Computed values

V6W3Mo [P2_1/m]; r2SCAN; states at the Fermi level: 0.87 per eV per atom
silver(I) iodide (AgI) [Fm-3m]; r²SCAN+rVV10; density: 6.97 g/cm³; energy above competing phases: 13 meV/atom; cohesive energy: 2.57 eV/atom; vs experimental value: AgI (iodargyrite, P63mc): density 5.5 g/cm³; AgI (phase not stated): cohesive energy 453.23 kJ/mol (298 K)
Y3RhSi2 [Pnma]; r2SCAN; states at the Fermi level per eV per atom of its element (Y 4d): 0.49; states at the Fermi level per eV per atom of its element (Rh 4d): 0.41; states at the Fermi level per eV per atom of its element (Si 3p): 0.34
MnRhSe2 [Pmm2]; r²SCAN+rVV10; states at the Fermi level per eV per atom of its element (Mn 3d): 0.55; states at the Fermi level per eV per atom of its element (Rh 4d): 1.18; states at the Fermi level per eV per atom of its element (Se 4p): 0.54
δ-manganese orthogermanate, (010) surface, terminated by O over Mn; r²SCAN+U; tensile surface stress averaged over directions: -0.2 N/m
Na3Rh3PuS8 [R-3m]; r2SCAN; sizes of spin moments (with spin-orbit coupling, Pu): 3.79 μB
YFe2Al2 [I4/mmm]; PBEsol; formation energy: -0.2 eV per atom
Rb2Te5 [C2/m]; r²SCAN+rVV10; volume: 39 Å³ per atom